DFT results

1. Ti3C (No. 71), dilute In solute: r2SCAN meta-GGA In solution enthalpy 1.13 eV, enthalpy of solution of In at saturation 2.10 eV, volume change per In solute atom 2.0 Å^3